Within PET-OMat-S (machine-learned potential), AlSn2 in I4/mmm is found to have a volume of the unit cell of 146.0 Å³ and a number of formula units Z of 2. Within DFT (PBEsol), AlHgIrTi in F-43m is found to have a volume of the unit cell of 253.4 Å³, a number of formula units Z of 4 and a volume per atom of 15.84 Å³. Within DFT (PBEsol), SnTiPb2O6 in Pmm2 is found to have a volume of the unit cell (10 atoms) of 131.5 Å³. Ga2SrS2Se2 in Cccm was studied in PET-MAD-S 1.6+D3(BJ) (machine-learned potential), where its volume of the unit cell (28 atoms) equals 696.2 Å³. Within optB86b-vdW, BF3 in Cmcm is found to have a volume of the unit cell of 218.4 Å³ and a number of atoms in the cell of 16. CaNiN in P42/mmc was studied in DFT (r2SCAN), where its volume of the unit cell (Z = 2) equals 87.54 Å³. Within DFT (r2SCAN), W2InNaO8 in P2/c is found to have a volume of the unit cell of 296.2 Å³ and a number of formula units Z of 2. Y3Sc3C2 in C2 was studied in DFT (PBEsol), where its volume of the unit cell equals 346.0 Å³, its number of atoms in the cell equals 16 and its volume per atom equals 21.62 Å³. Mn2ThSi2 in I4/mmm was studied in PET-OMat-S (machine-learned potential) (remark: not the ground state), where its volume of the unit cell equals 166.0 Å³ and its number of formula units Z equals 2. marcasite-type RuSb2 was studied in DFT (PBEsol), where its volume of the unit cell (6 atoms) equals 126.0 Å³ and its volume per atom equals 21.00 Å³. V2Mg2O7 in C2/m was studied in MACE-MPA-0 (machine-learned potential), where its volume of the unit cell (22 atoms) equals 278.4 Å³. Within DFT (r2SCAN), La2AcGaN4 in Cmcm is found to have a volume of the unit cell of 552.3 Å³ and a number of formula units Z of 4. PbSn3Se4 in Cmmm was studied in SOGGA11, where its volume of the unit cell equals 421.4 Å³ and its number of atoms in the cell equals 16. MnHf2CrZr2 in Cmcm was studied in DFT (r2SCAN), where its volume of the unit cell equals 445.7 Å³ and its number of atoms in the cell equals 24. Within DFT (r2SCAN), AlInSr3O6 in R-3c is found to have a volume of the unit cell (hexagonal axes) of 891.7 Å³ and a number of atoms in the cell of 66. W2LuLaO8 in C2 was studied in DFT (r2SCAN), where its volume of the unit cell (24 atoms) equals 304.1 Å³ and its volume per atom equals 12.67 Å³. AgS in C2/c was studied in PET-MAD-S 1.6 (machine-learned potential), where its volume of the unit cell equals 164.4 Å³ and its number of atoms in the cell equals 8. Within Stillinger-Weber (force field), Zn2Cd5S6Se in R3m is found to have a volume of the unit cell (hexagonal axes) of 996.7 Å³ and a number of formula units Z of 3. Cd4S3Te in Cm was studied in HSEsol+SOC, where its volume of the unit cell equals 427.4 Å³ and its number of atoms in the cell equals 16. In2Ca in P63/mmc was studied in MACE-MPA-0 (machine-learned potential), where its volume of the unit cell (Z = 2) equals 163.2 Å³ and its volume per atom equals 27.19 Å³. Within DFT (PBE), ZrHfO4 in P21/c is found to have a volume of the unit cell of 154.5 Å³ and a number of atoms in the cell of 12. Y2Li2SiS6 in Cc was studied in DFT (PBEsol), where its volume of the unit cell (Z = 4) equals 938.4 Å³. Within DFT (r2SCAN), BeInAlSeS3 in P1 is found to have a volume of the unit cell of 152.6 Å³, a number of formula units Z of 1 and a volume per atom of 21.79 Å³. AgAlSe2O8 in C2/m was studied in SevenNet-0 (machine-learned potential), where its volume of the unit cell equals 341.9 Å³, its number of formula units Z equals 2 and its volume per atom equals 14.25 Å³. Cd3HgTe4 in P-43m was studied in r²SCAN+rVV10, where its volume of the unit cell equals 277.4 Å³, its number of atoms in the cell equals 8 and its volume per atom equals 34.67 Å³. Within DFT (PBEsol), NaO in Cmce is found to have a volume of the unit cell (16 atoms) of 207.2 Å³ and a volume per atom of 12.95 Å³. Ga3In3AsP5 in Pm was studied in r²SCAN+D3(BJ), where its volume of the unit cell (24 atoms) equals 579.8 Å³ and its volume per atom equals 24.16 Å³. zincblende GeC was studied in DFT-LDA, where its volume of the unit cell (Z = 4) equals 92.95 Å³ and its volume per atom equals 11.62 Å³. Zr3HfS8 in Pmm2 was studied in DFT (PBE), where its volume of the unit cell equals 248.7 Å³, its number of formula units Z equals 1 and its volume per atom equals 20.72 Å³. Within DFT-LDA, GeCO4 in C2 is found to have a volume of the unit cell (24 atoms) of 308.3 Å³. Within r²SCAN+U, h-FeTmO3 is found to have a volume of the unit cell of 362.1 Å³, a number of atoms in the cell of 30 and a volume per atom of 12.07 Å³. Sc3Mn3S8 in C2/m was studied in DFT (r2SCAN), where its volume of the unit cell (28 atoms) equals 580.4 Å³.